When Bi2Po2S (No. 166) is calculated with HSE06 with spin-orbit coupling, the bandgap calculated using HSE06 with SOC is 0.00 eV.